DFT results

Formula  System  Theory  Calculated band gap by G0W0 to which the spectrum is moved [eV]  experimental value
corundum-type gallium oxide  gap: G0W0, wavelength: 193, thickness: 500  G₀W₀@r2SCAN  5.22  band gap 5.1 eV (α, corundum)